monoclinic hafnium oxide (space group P2_1/c, no. 14), Li–Si defect pair (Li(i)–Si(Hf)) by PBE0 -> E_bind ((Si(Hf)-Li(i))¹⁺ from Si(Hf)⁰ + Li(i)¹⁺, positive means attraction) 1.09 eV